VGe2 on β-Ga2O3(001) | r2SCAN with HSE06 band edges (remark: this method failed its lab check) | electron barrier: 0.44 eV | hole barrier: 3.75 eV
Fm-3m YB12(110) on F-43m BeSe(110) | r2SCAN+rVV10 with HSE06 band edges (remark: this method failed a lab check: a barrier's change between two metals on one substrate) | electron barrier: 1.44 eV | hole barrier: 1.89 eV
ZrMo2/InGaP2(001) contact | r2SCAN with HSE06 band edges (remark: this method failed its lab check) | electron barrier: 0.60 eV | hole barrier: 1.13 eV
CaZn2P2(0001) [P-3m1] contacted by PdTe2(0001) [P-3m1] | r2SCAN+rVV10 with HSE06 band edges (remark: this method failed a lab check: a barrier's change between two metals on one substrate) | electron barrier: 1.42 eV | hole barrier: 0.07 eV